triclinic ZnCd$_3$As$_4$O$_{14}$ (P1, #1) | r2SCAN0 (remark: doubtful: it includes the strain energy of another functional's geometry) | energy of mixing ΔE$_{mix}$ (reference states: Zn$_2$As$_2$O$_7$ and Cd$_2$As$_2$O$_7$, both in space group P$\bar{1}$): 2.225 meV per atom